First-principles data

According to PET-OMat-S (machine-learned potential), Y<sub>5</sub>LiIn<sub>4</sub> [P4/mmm, #123] has a unit cell volume of 263.4 Å³ and a number of formula units Z of 1. At the PET-OMat-S (machine-learned potential) level, Ba<sub>2</sub>Zn<sub>3</sub>GaSn<sub>4</sub> [P-4m2, #115] shows a unit cell volume (10 atoms) of 268.5 Å³. According to HSE06, ScAsS<sub>4</sub> [I-4, #82] has a unit-cell volume of 327.0 Å³ and a number of formula units Z of 2. According to rigid-ion Morse (force field), TiSi<sub>3</sub>O<sub>8</sub> [R3m, #160] has a unit cell volume (hexagonal axes, Z = 3) of 665.4 Å³. At the RPBE level, zinc-blende InSb [F-43m] shows a conventional cell volume (8 atoms) of 303.0 Å³. According to r2SCAN, LuAg<sub>2</sub>Si<sub>2</sub> [I4/mmm, #139] has a unit-cell volume of 178.8 Å³ and a number of formula units Z of 2. According to r2SCAN, V<sub>4</sub>CrMn [P4/mmm, #123] has a unit cell volume (Z = 1) of 74.02 Å³. According to r²SCAN+rVV10, BaCuCmSe<sub>3</sub> [Cmcm, #63] has a volume of the conventional unit cell (24 atoms) of 628.1 Å³.